At the r²SCAN level, tetragonal CaPdZnSi2(112) [I-4m2, tetragonal] shows an E_surf of 1.14 J/m2.
According to r²SCAN, the (121) surface of YZn2 [Imma] has an E_surf of 1.21 J/m2.
At the r²SCAN level, orthorhombic Ru7RhB16(110) [Imm2, orthorhombic] shows an E_surf of 1.95 J/m2.
At the r2SCAN+rVV10 level, A15 Ta3Sn(310) shows an E_surf of 2.52 J/m2.
According to r2SCAN+U, hexagonal MnInO3(10-11) [P6_3/mmc, hexagonal] (top layer half a plane of In, then 2 O) has an E_surf of 1.28 J/m2.
According to r²SCAN, hexagonal Ta7Ru6B8(20-21) [P6/m, hexagonal] has an E_surf of 3.14 J/m2.
At the r²SCAN level, trigonal TiNb2O6(11-21) [P321, trigonal] shows an E_surf of 1.07 J/m2.
According to r2SCAN+SOC, the (100) surface of BaAu2AgGa [I-4m2] (8.9 Å film) (remark: doubtful: it includes the strain energy of another functional's geometry) has an E_surf of 0.76 J/m2.
According to r²SCAN, monoclinic ScRh16Pt7(20-3) [Cm, monoclinic] has an E_surf of 2.42 J/m2.
At the LDA level, monoclinic YSc5S6(010) [C2/m, monoclinic] (16.5 Å film) (remark: doubtful: it includes the strain energy of another functional's geometry) shows an E_surf of 1.24 J/m2.
According to r²SCAN, the (111) surface of HfRh [Pm-3m] (ending in half a plane of Rh over Hf) has an E_surf of 1.91 J/m2.
At the r²SCAN level, monoclinic MgBe2(PO4)2(11-2) [C2/c, monoclinic] shows an E_surf of 0.65 J/m2.
At the r²SCAN level, trigonal Rh2Cu(01-12) [P-3m1, trigonal] shows an E_surf of 2.26 J/m2.
At the r²SCAN level, orthorhombic Ru6AlSi5(100) [Immm, orthorhombic] (top layer Ru6AlSi5, then Ru6AlSi5) shows an E_surf of 1.96 J/m2.
At the r2SCAN+rVV10 level, trigonal Ba2O(10-10) [P-3m1, trigonal] shows an E_surf of 0.38 J/m2.
According to r²SCAN, cubic Mg3VNiCu(111) [F-43m, cubic] has an E_surf of 1.21 J/m2.